When monoclinic C16H10N4O5 (space group C2/c) is calculated with r²SCAN+rVV10, the calculated least direct gap is 2.77 eV.
We ran r²SCAN+rVV10 on monoclinic C13H14BrNO3 (space group C2) and found that its calculated least direct gap is 4.41 eV.